Computed values

Pd4Se (100)/Si (100) interface, lattice match 3 by r²SCAN+rVV10 with HSE06 band edges (remark: this method failed a lab check: a barrier's change between two metals on one substrate) => electron barrier 0.432 eV, hole barrier 0.684 eV
Ti (10-10)/AlGaN2 (010) [wurtzite (10-10)] interface, lattice match 2 by r²SCAN+rVV10 with HSE06 band edges (remark: this method failed a lab check: a barrier's change between two metals on one substrate) => electron barrier 1.74 eV, hole barrier 2.65 eV
Bi (0001)/MnSe (100) interface by r²SCAN+rVV10 with HSE06 band edges (remark: this method failed a lab check: a barrier's change between two metals on one substrate) => electron barrier 1.28 eV, hole barrier 0.92 eV
InAs (110)/NiAs interface by r²SCAN with HSE06 band edges (remark: this method failed a lab check: a barrier's change between two contacts on one III–V crystal; this method failed a lab check: a barrier's change between two nitrides or other such compounds on Si or Ge) => electron barrier -0.42 eV, hole barrier 0.67 eV
GaSb with a Mg0.6Ga0.4O1.2 overlayer by r²SCAN with hybrid band edges (remark: a learned potential made the glass; this method failed its lab check) => electron barrier 0.905 eV, hole barrier 3.893 eV
Nb3Pt (100)/BeTe (110) interface by r²SCAN+rVV10 with HSE06 band edges (remark: this method failed a lab check: a barrier's change between two metals on one substrate) => electron barrier 1.32 eV, hole barrier 1.06 eV
TaNi2 on c-BN(001) by r²SCAN with HSE06 band edges (remark: this method failed its lab check) => electron barrier 3.11 eV, hole barrier 2.68 eV
Ag (111)/CaAl4O7 (11-1) interface by r²SCAN+rVV10 with HSE06 band edges (remark: this method failed a lab check: a barrier's change between two metals on one substrate) => electron barrier 2.95 eV, hole barrier 2.93 eV
Al (110)/Ge3N4 (10-10) interface, lattice match 2 by r²SCAN+rVV10 with HSE06 band edges (remark: this method failed a lab check: a barrier's change between two metals on one substrate) => electron barrier 1.57 eV, hole barrier 2.25 eV
NiAl (110)/single-layer WSi2N4 junction by r²SCAN+rVV10 with HSE06 band edges (remark: this method failed a lab check: a barrier's change between two contacts, against spectra) => electron barrier 1.64 eV, hole barrier 1.05 eV
LuPd (100)/RuIn3 (001) interface by r²SCAN+rVV10 with HSE06 band edges (remark: this method failed a lab check: a barrier's change between two metals on one substrate) => electron barrier 0.40 eV, hole barrier 0.16 eV
SiGe (100)/YAg interface by r²SCAN with HSE06 band edges (remark: this method failed its lab check) => electron barrier 0.27 eV, hole barrier 0.76 eV
Ge (111)/Ti2Pd3 interface by r²SCAN with HSE06 band edges (remark: this method failed its lab check) => electron barrier 0.53 eV, hole barrier 0.13 eV
Ge with a MgO overlayer by r²SCAN with hybrid band edges, after melting in r²SCAN (remark: this method failed its lab check) => electron barrier 1.591 eV, hole barrier 3.452 eV [experiment: the interface of Ge with MgO: conduction band offset = 3.48 eV (MgO's edge is the higher, from measured valence offset and band gaps 7.83 and 0.67 eV, XPS core-level), valence band offset = 3.68 eV (Ge's edge is the higher, MgO film on n-type Ge(001), XPS core-level)]
TiS2/single-layer MoSSe (Se side down) junction by r²SCAN+rVV10 with HSE06 band edges (remark: this method failed a lab check: a barrier's change between two contacts, against spectra) => electron barrier 1.767 eV, hole barrier 0.18 eV
P63/mmc Er(10-10) on R-3m CdCl2(0001), fit 2 by r²SCAN+rVV10 with HSE06 band edges (remark: this method failed a lab check: a barrier's change between two metals on one substrate; 4f levels left out) => electron barrier 0.658 eV, hole barrier 4.20 eV
Bi (01-12)/single-layer WS2 junction by r²SCAN+rVV10 with HSE06 band edges (remark: this method failed a lab check: a barrier's change between two contacts, against spectra) => electron barrier 0.533 eV, hole barrier 1.53 eV
4H-SiC (0001)/NiB interface by r²SCAN with HSE06 band edges (remark: this method failed its lab check) => electron barrier 1.93 eV, hole barrier 1.20 eV
TaO2 (110)/MgS (100) interface by r²SCAN+rVV10 with HSE06 band edges (remark: this method failed a lab check: a barrier's change between two metals on one substrate) => electron barrier 1.16 eV, hole barrier 2.67 eV
Si (111)/Zr interface by r²SCAN with HSE06 band edges => electron barrier 0.36 eV, hole barrier 0.76 eV [experiment: Zr on Si: Schottky barrier for electrons = 0.55 eV (n-type Si, contact is silicide formed by reaction of the metal), Schottky barrier for holes = 0.55 eV ((111) face, p-type, polycrystalline contact, photoresponse)]
Zr (10-11)/SrIn2O4 (100) interface by r²SCAN+rVV10 with HSE06 band edges (remark: this method failed a lab check: a barrier's change between two metals on one substrate) => electron barrier -0.35 eV, hole barrier 3.84 eV
NdZn (110)/Gd2O3 (110) interface by r²SCAN+rVV10 with HSE06 band edges (remark: this method failed a lab check: a barrier's change between two metals on one substrate; 4f levels left out) => electron barrier 1.10 eV, hole barrier 4.29 eV
Cr (110)–MgSiN2 (100) interface by r²SCAN+rVV10 with HSE06 band edges => electron barrier 2.75 eV
Cu (001)–TeO2 (101) interface by r²SCAN+rVV10 with HSE06 band edges => electron barrier 1.57 eV
Si (110)/PdSi interface, with B segregation by r²SCAN with HSE06 band edges (remark: this method failed its lab check) => electron barrier 0.84 eV, hole barrier 0.28 eV
In2AsP (001)/ScPt3 interface by r²SCAN with HSE06 band edges (remark: this method failed its lab check) => electron barrier -0.04 eV, hole barrier 0.79 eV
GaN with a Ga0.9Y0.1O1.29N0.14 overlayer by r²SCAN with hybrid band edges (remark: a learned potential made the glass; this method failed a lab check: barrier for electrons) => electron barrier 0.539 eV
β-Ga2O3 (100)/Mo2C interface by r²SCAN with HSE06 band edges (remark: this method failed its lab check) => electron barrier 0.36 eV, hole barrier 3.82 eV
Pnma PtSi(101) on P63/mmc Mg3BN3(10-10) by r²SCAN+rVV10 with HSE06 band edges (remark: this method failed a lab check: a barrier's change between two metals on one substrate) => electron barrier 1.20 eV, hole barrier 1.38 eV
IrO2 (100)/orthorhombic CaSnO3 (100) interface by r²SCAN+rVV10 with HSE06 band edges (remark: this method failed a lab check: a barrier's change between two metals on one substrate) => electron barrier 0.70 eV, hole barrier 3.50 eV
Ti3Sb on Si(001) by r²SCAN with HSE06 band edges (remark: this method failed its lab check) => electron barrier 0.29 eV, hole barrier 0.83 eV
I4/mcm Ni2B(101) on C2/c LuNbO4(110), fit 2 by r²SCAN+rVV10 with HSE06 band edges (remark: this method failed a lab check: a barrier's change between two metals on one substrate) => electron barrier 2.09 eV, hole barrier 3.12 eV